DFT results

PBEsol+DMFT predicts that WTiSe3Te in P3m1 has a Sommerfeld coefficient of 5.934 mJ/(mol K²).